DFT results

When tetragonal niobium oxide Nb$_4$O$_5$ (I4/m, no. 87) is calculated with PBEsol+DMFT, the coefficient of the T-linear term in the electronic heat capacity is 8.370 mJ/(mol K²).
When monoclinic V6C5 (C2/m) (element: V) is calculated with a learned potential, harmonic, at constant volume, without any electrons' part, on a structure that the potential relaxed and DFT didn't, the harmonic heat capacity at 298 K by a learned potential is 184 J/(mol K).
When tetragonal yttrium niobium germanide YNbGe (P4/nmm, no. 129) is calculated with r²SCAN, harmonic, at constant volume, the constant-volume heat capacity at 298 K (r2SCAN, harmonic approximation) is 70.5 J/(mol K).
When orthorhombic As$_2$S$_2$Sr$_5$ (Cmcm, no. 63) is calculated with PET-MAD, harmonic, at constant volume, on a structure that the potential relaxed and DFT didn't, the harmonic heat capacity at 298 K by a learned potential is 216.0 J/(mol K).